Computed values

Formula & Symmetry & Case & Method & Remark & Result \\
\hline
Zn2AlO2N & #36 & holes & HSE06 + SOC & - & Seebeck coefficient at 900 K and a carrier concentration of 1e+18 cm⁻³ 816 μV K⁻¹; Seebeck coefficient at 900 K and a carrier concentration of 1e+19 cm⁻³ 618 μV K⁻¹; Seebeck coefficient at 900 K and a carrier concentration of 1e+20 cm⁻³ 421 μV K⁻¹; Seebeck coefficient at 900 K and a carrier concentration of 1e+21 cm⁻³ 240 μV K⁻¹ \\
Y4PtZn & #216 & - & r²SCAN & - & real part of the dielectric function at 633 nm 1.1; imaginary part of the dielectric function at 633 nm 21 \\
w-AlN & - & complex of S replacing N and S replacing N & r²SCAN & at or just beyond a band edge in HSE06 & trap level E_t − E_v (-1/-2) 5.44 eV \\
Nb2Rh9Cu & P4/mmm & - & r²SCAN & - & ρλ along the worst axis 13.6 ×10⁻¹⁶ Ω m² \\
MnAu6Zn2 & #15 & - & r²SCAN & - & volume 16.7 Å^3/atom \\
La5GeBi2 & #55 & - & r2SCAN+rVV10 & - & maximum local spin magnetic moment μ_spin within a sphere 0.06 Bohr magnetons \\
AgAu4Bi & #191 & - & r²SCAN & - & ratio of absorption cross-section to particle volume for a small sphere suspended in water at wavelengths of 400 to 700 nm 21 μm²/μm³; ratio of absorption cross-section to particle volume for a small sphere suspended in water at wavelengths of 700 to 1350 nm 3.6 μm²/μm³ \\
Ti2VNiIr2Al2 & #115 & - & r²SCAN & - & hydrostatic pressure coefficient of the energy gap -7.1 meV/GPa; computed volume deformation potential of the band gap a_V 1.42 eV; computed logarithmic volume derivative of the minimum direct bandgap 0.60 eV; fractional change in magnetic moment per fractional change in volume 0.82; K 199 GPa \\
Ba4AuS3 & #47 & - & r2SCAN+rVV10 & - & plasma energy 2.05 eV; rms band velocity at the Fermi level 3.30 ×10⁵ m/s; resistivity–mean free path product (ρλ) 41.4 ×10⁻¹⁶ Ω m²; plasma frequency along the direction where it is lowest 1.67 eV; largest intraband plasma frequency 2.25 eV; ρλ product along the best axis 33.8 ×10⁻¹⁶ Ω m² \\
BaS4O13 & C2/c & - & r²SCAN & - & bulk elastic modulus 22 GPa \\
wurtzite CdO & #186 & - & HSE06, harmonic & - & HSE06 zero-point energy 47.7 meV per atom; wavenumber of the softest cell-doubling phonon with the HSE06 hybrid functional (negative when imaginary) 47 cm^-1; highest phonon wavenumber from the HSE06 hybrid functional 484 cm^-1; HSE06-calculated single-axis √⟨u²⟩ of O at T = 0 K 0.0583 Å; ⟨F⟩_O (HSE06) 151 N/m; HSE06-calculated single-axis √⟨u²⟩ of O at T = 298 K 0.106 Å \\
MnRuNiAl & #216 & +1.5% uniaxial strain along [001] & r²SCAN & - & min. optical phonon freq. at Γ (imag. as negative) 204.1 cm^-1 \\
Bi2CuF12 & #2 & - & r2SCAN+U+rVV10 & - & formation energy relative to the convex hull 0.0 meV per atom; mass per unit volume 5.92 g cm⁻³; E_form (SOC) -1.900 eV/atom \\
Mg2SnF6 & #162 & holes & r2SCAN + SOC & - & largest ratio of power factor to scattering time at room temperature with a thermopower of at least 100 μV/K in magnitude 11 ×10¹⁰ W/(m K² s) \\
Ba3Ga4Ge4 & #12 & - & r²SCAN & - & real part of the dielectric function at 633 nm 7.0; imaginary part of the dielectric function at 633 nm 18 \\
Fe4Co3Mn & #139 & - & MACE-MPA-0 (machine-learned potential) & - & elastic tensor component C44 142.5 GPa; Poisson's ratio (Hill) 0.283; polycrystalline longitudinal elastic wave velocity v_l 6.075 km/s; polycrystalline shear wave velocity 3.344 km/s; Θ_D (elastic) 490.6 K \\
Mg7Sn & #139 & (100)-oriented surface, 11.2 Å film & GGA-PBEsol & doubtful & density of states within about 0.2 eV of the Fermi energy 0.474 states/eV per atom \\
NbFeP2 & #62 & - & r²SCAN & - & avg. Bader charge (Nb) 1.35 e; avg. Bader charge (Fe) 0.41 e; avg. Bader charge (P) -0.88 e \\
Li2Mg3H8 & Cmce & - & HSE & - & computed energy band gap 4.22 eV \\
LaY7O12 & #24 & - & r²SCAN & - & largest electro-optic tensor element r_ij 0.31 pm/V; max. electro-optic FOM (n³r) 2.29 pm/V; largest electro-optic n³r normalised to the permittivity along the field 0.17 pm/V \\
CeOs2 & #227 & - & r²SCAN & - & number of electrons in occupied 5d states per Ce atom 2.5; centroid of the occupied Ce 5d PDOS (E_F = 0) -2.95 eV; number of electrons in occupied 4f states per Ce atom 1.1; centroid of the occupied Ce 4f PDOS (E_F = 0) -1.05 eV; number of electrons in occupied 5d states per Os atom 6.8; centroid of the occupied Os 5d PDOS (E_F = 0) -2.94 eV \\
C & #227 & interstitial Cu atom & r2SCAN with HSE06 band edges & - & number of unpaired electrons in the +1 charge state 0.00; number of unpaired electrons in the 0 charge state 1 \\
Pu2AsS & #166 & - & r²SCAN & - & magnetic moment per atom 0.00 μB per atom \\
ZrNbRu2 & #123 & - & WC & - & density of states within about 0.2 eV of the Fermi energy 0.950 states/eV per atom; average Fermi velocity 3.214 10⁵ m/s \\
SrMn2F6 & #12 & - & r2SCAN+U and HSE06 & - & highest polar longitudinal optical phonon frequency 482 cm^-1 \\
Ca2NiCoN2 & P42/mnm & - & r²SCAN & - & R at λ = 450 nm 34 %; R at λ = 550 nm 42 %; R at λ = 633 nm 45 %; R at λ = 650 nm 45 % \\
Si covered by a-Zr0.8Ta0.2O2.1 & - & - & r²SCAN & a learned potential made the glass; this method failed its lab check & density of the dielectric 5.717 g cm⁻³; ion-clamped dielectric constant of the insulator 4.377 \\
Ag7Cu2 & #148 & (10-11)-oriented surface, 8.3 Å film & HISS & - & computed energy band gap 0.00 eV \\
AlGe & #36 & - & r²SCAN & metallic, and in good metals electrons carry most of the heat & K/μ 1.87; compressional wave velocity 5.49 km/s; sound velocity v_T (shear mode) 3.07 km/s; v_m 3.41 km/s; θ_D 365 K; κ_min 0.83 W/m·K \\
Hg2Be2SeTe3 & #156 & +0.8% biaxial strain in the (10-10) plane & HSEsol & - & computed minimum direct band gap 0.265 eV \\
Zr5Al3C & P63/mcm & C 1s core level, reference: graphite, in space group 194 & r²SCAN & - & electron binding energy with the Fermi level taken as zero 281.74 eV; XPS chemical shift -2.66 eV; initial-state contribution to the core-level shift -1.20 eV; core-level shift due to final-state effects -1.47 eV \\
BaZn2N2 & #164 & - & HISS+SOC & - & volume 14.4 Å^3/atom \\